Calculated properties

Au5Al in P4/mmm
functional: EAM (force field)
conventional cell volume: 104.0 Å³
number of atoms in the cell: 6
volume per atom: 17.33 Å³

ScMg2ZrAg2Au2 in P-4m2
functional: r2SCAN
unit cell volume: 149.3 Å³
number of formula units Z: 1

ScW2Mo in P4/nmm
functional: r2SCAN
conventional cell volume (Z = 2): 141.0 Å³
volume per atom: 17.63 Å³

Sr2N2Se in I41/amd
functional: r2SCAN
volume of the unit cell: 856.8 Å³
number of atoms in the cell: 40
volume per atom: 21.42 Å³

Th2Ni5B4 in C2/m
functional: r2SCAN
volume of the unit cell (22 atoms): 274.6 Å³

BeZnS2 in Pmc21
functional: PET-OMat-S+D3(BJ) (machine-learned potential)
cell volume V (Z = 2): 132.3 Å³

CaZn2Ga in Pnma
functional: r2SCAN
unit-cell volume (Z = 4): 300.5 Å³

Ti7Cr in I4/mmm
functional: r2SCAN
conventional cell volume: 260.8 Å³
number of formula units Z: 2
volume per atom: 16.30 Å³